DFT results

RbNaTiO3 (space group C2/c), at 300 K / r2SCAN / median heat-carrier speed in the least thermally conductive direction 2.1 km s⁻¹ / median heat-carrier lifetime in the least thermally conductive direction 7.7 ps
SrTa2O6 (strontium tantalum oxide) (space group C2/m), temperature: 600 K / r2SCAN / median velocity of phonons carrying heat along the best-conducting direction 2.2 km s⁻¹ / median lifetime of heat-carrying phonons along the direction of highest thermal conductivity 4.4 ps
1T-Se2Sn, temperature: 300 K / r²SCAN+rVV10 / median velocity of phonons carrying heat along the best-conducting direction 2.0 km s⁻¹ / median lifetime of heat-carrying phonons along the direction of highest thermal conductivity 10 ps
La3NS3 (space group Pnma), temperature: 600 K / r2SCAN / median heat-carrier speed in the least thermally conductive direction 1.3 km s⁻¹ / median heat-carrier lifetime in the least thermally conductive direction 5.7 ps
LiVCl4 (lithium vanadium chloride) (space group P-1), temperature: 300 K / r²SCAN+U+rVV10 / median heat-carrier speed in the least thermally conductive direction 1.5 km s⁻¹ / median heat-carrier lifetime in the least thermally conductive direction 12 ps
PrZnSbO (space group P4/nmm), at 600 K / r2SCAN / median heat-carrier speed in the least thermally conductive direction 1.6 km s⁻¹ / median heat-carrier lifetime in the least thermally conductive direction 11 ps
α-As2Te3, temperature: 300 K / r²SCAN+rVV10 / median velocity of phonons carrying heat along the best-conducting direction 1.2 km s⁻¹ / median lifetime of heat-carrying phonons along the direction of highest thermal conductivity 5.3 ps
KMgP (potassium magnesium phosphide) (space group P4/nmm), temperature: 600 K / r2SCAN / median heat-carrier speed in the least thermally conductive direction 1.8 km s⁻¹ / median heat-carrier lifetime in the least thermally conductive direction 4.5 ps
Cu2HfSSeTe (space group C2/m), temperature: 300 K / r2SCAN / median heat-carrier speed in the least thermally conductive direction 1.0 km s⁻¹ / median heat-carrier lifetime in the least thermally conductive direction 37 ps
OSb2Se2 (space group C2/m), temperature: 300 K / r²SCAN+rVV10 / median heat-carrier speed in the least thermally conductive direction 1.1 km s⁻¹ / median heat-carrier lifetime in the least thermally conductive direction 23 ps